Calculated properties

At the r2SCAN meta-GGA level, Cd3Zn2Sc6Si in No. 38 shows a unit cell volume (24 atoms) of 479.5 Å³.
At the HSE06 hybrid DFT level, Y2NiSiO6 in No. 148 shows a unit cell volume (hexagonal axes) of 307.3 Å³ and a number of formula units Z of 3.
According to r²SCAN+rVV10, Ti6Re2Os3Hg5 in Pmmm has a unit cell volume of 283.8 Å³ and a number of formula units Z of 1.
According to r2SCAN meta-GGA, AlRh2Ti in No. 123 has a unit cell volume (4 atoms) of 56.49 Å³.
According to r²SCAN+rVV10, C28H24N2O4S4 in No. 2 has a unit cell volume of 616.9 Å³ and a number of formula units Z of 1.
According to PET-MAD-S 1.6 (machine-learned potential), Ca7Ba2Se3Te6 in No. 8 has a unit cell volume of 1177 Å³ and a number of formula units Z of 2.
At the MACE-MPA-0 (machine-learned potential) level, SnHf3Ba4O12 in No. 123 shows a unit cell volume of 296.3 Å³ and a number of atoms in the cell of 20.
At the MACE-MPA-0 (machine-learned potential) level, Ti2CaSrO6 in No. 99 shows a unit cell volume (10 atoms) of 121.8 Å³ and a volume per atom of 12.18 Å³.